Calculated properties

crystal; symmetry; theory; incompressibility [GPa]
Ca2NiSi; R3m; DFT (r2SCAN); 32
PdSb2O6; #162; DFT (r2SCAN); 140
Cu2ScYAs4; #99; DFT (r2SCAN); 99
PdSr2H4; #139; PET-MAD-S 1.6 (machine-learned potential); 38
PtIrW2; #25; DFT (r2SCAN); 342
Ir2Y5; #15; DFT (r2SCAN); 71
Y5Sb4S; R-3m; DFT (r2SCAN); 68
NiFeP; #189; DFT (r2SCAN); 170
ZrHfGe2O8; #119; DFT-PBEsol; 209
Al3NiRhRu; #99; PET-OMat-S (machine-learned potential); 179
Ga5P4As; #160; SevenNet-0 (machine-learned potential); 70